Simulation summary

r2SCAN+rVV10 run on C13H11AgClN3 (P-1) finished: electron effective mass at 15° from [10−1] = 3.4 mₑ, electron effective mass at 5° from [101] = 13 mₑ, electron effective mass m_e* (7° off the b-axis) = 25 mₑ